Calculated properties

| Crystal | Symmetry | Method | ρ(300 K) for 8 nm × 8 nm wire (r2SCAN, SOC-corrected where applicable) [μΩ·cm] | Drude transport lifetime τtr at T = 300 K [fs] | r2SCAN Ziman electron-phonon resistivity at 77 K, SOC-corrected where applicable [μΩ·cm] | Unscreened plasma frequency ωp from the r²SCAN functional [eV] | Temperature coefficient of the phonon-limited resistivity at 300 K (r2SCAN, with any spin-orbit correction) [% per K] | Resistivity along the most resistive direction divided by that along the least resistive (r²SCAN, any spin-orbit correction included) |
|---|---|---|---|---|---|---|---|---|
| orthorhombic Sc3GeSe2 | #71 | r2SCAN | 30.0 | 16.0 | 2.28 | 3.95 | 0.379 | 1.22 |